1. orthorhombic Ba2AgZn (space group Amm2): r2SCAN N(EF) 0.82 per eV per atom